Task: estimate the r2SCAN result for the 193Ir Mössbauer parameters of Ca2CoRh2Ir2B4 [Fmmm].
Answer: Ir IS vs. Ir metal 0.03 mm/s